First-principles data

formula  space group  system  functional  remark  result
chalcopyrite zinc germanium diarsenide  No. 122  point defect As_Ge  r2SCAN with HSE06 band edges  -  emission width at 300 K (hole capture at charge 0) 0.19 eV
Rb2GeS3  No. 12  point defect v_Rb, 4i site at (0.08, 0, 0.36)  r2SCAN+rVV10 with HSE06 band edges  further charges may be stable  emission width at 300 K (electron capture at charge 0) 0.50 eV
PrOBr (praseodymium oxide bromide)  No. 129  point defect Zr_Pr  r2SCAN+rVV10 with HSE06 band edges  -  emission width at 300 K (hole capture at charge 0) 0.51 eV
SnKPS4  No. 14  point defect In_Sn  r2SCAN with HSE06 band edges  -  emission width at 300 K (electron capture at charge 0) 0.52 eV
Al2Ag2SeS3  No. 5  point defect v_Se  r2SCAN with HSE06 band edges  -  emission width at 300 K (hole capture at charge -1) 0.33 eV
Li3NbO4 (trilithium niobate)  No. 13  point defect H_i  r2SCAN with HSE06 band edges  further charges may be stable  emission width at 300 K (hole capture at charge -1) 1.08 eV
α-PbO2-type GeO₂  -  terbium-for-germanium substitution  r2SCAN with HSE06 band edges  further charges may be stable  emission width at 300 K (electron capture at charge 0) 0.71 eV
SnBe2SiAs4  No. 82  point defect P_Si  r2SCAN with HSE06 band edges  further charges may be stable  emission width at 300 K (hole capture at charge 0) 0.26 eV
ScLi2IO6  No. 146  point defect v_Li, site at 0 0 0.49, multiplicity 3, Wyckoff letter a  r2SCAN with HSE06 band edges  further charges may be stable  emission width at 300 K (electron capture at charge 0) 0.71 eV
MgSO4 (anhydrous magnesium sulfate)  No. 62  point defect C_O, 8d site (0.12, 0.07, 0.34)  r2SCAN with HSE06 band edges  -  emission width at 300 K (electron capture at charge +1) 0.91 eV
CdYCsSe3  No. 63  point defect N_Se, 4c position, (x, y, z) = (0, 0.94, 0.25)  r2SCAN+rVV10 with HSE06 band edges  further charges may be stable  emission width at 300 K (electron capture at charge 0) 0.43 eV
La2Ti2O7 (lanthanum dititanate)  No. 4  point defect Zr_La, site at 0.28 0.1 0.61, multiplicity 2, Wyckoff letter a  HSE06  -  emission width at 300 K (hole capture at charge 0) 0.71 eV